Calculated properties

| Compound | Case | Theory | Formation energy at the VBM for charge state +2 [eV] | Formation energy at the VBM for charge state -1 [eV] | Formation energy at the VBM for charge state -2 [eV] |
|---|---|---|---|---|---|
| B3 beryllium sulfide | point defect V(Be), in the growth limit that most favours this defect | r2SCAN with HSE06 band edges | 2.04 | 3.46 | 5.62 |